Simulation summary

PBEsol+SOC gives cubic Fe₅Al₃ (#229) a total spin moment of 7.23 μB per formula unit. HSE06+D3 predicts that orthorhombic PbZrS₃ (#62) has a net magnetic moment of 0.00 μB per formula unit. PBE gives orthorhombic Pd₆Pt₂Se (#65) a net moment of 0.00 μB/formula unit. r²SCAN predicts that ilmenite nickel titanate (#148) has a magnetic moment of 0.00 μB per formula unit. r²SCAN predicts that monoclinic Cu₂NbO₃ (#11) has a total magnetic moment of 0.00 μB per formula unit. LDA gives AsVO4 (Cmcm) (remark: other calculations of this phase find no net moment) a magnetic moment per formula unit of 1.99 μB. r²SCAN predicts that Lu2Mn3NiSi4 (C222) (remark: another spin order may be lower) has a magnetic moment of 7.50 μB/formula unit. LDA gives cubic CoCu (#221) (remark: another spin order may be lower) a net moment of 1.41 μB/formula unit. r²SCAN predicts that double perovskite Sr₂CaIrO₆ has a total spin moment of 0.00 μB/formula unit. r²SCAN+rVV10 gives hexagonal LiRaF₃ (#194) a total spin moment per formula unit of 0.00 μB. r²SCAN gives Y2MnFe3Ge4 (C222) (remark: another spin order may be lower) a total spin moment of 10.00 μB/formula unit. r²SCAN predicts that SnGeTe2 (P63mc) has a magnetic moment of 0.00 μB per formula unit.